Computed values

r2SCAN gives Ag2Mg3F8 (C2/m) (remark: without LO-TO splitting) a top optical phonon of 492 cm⁻¹.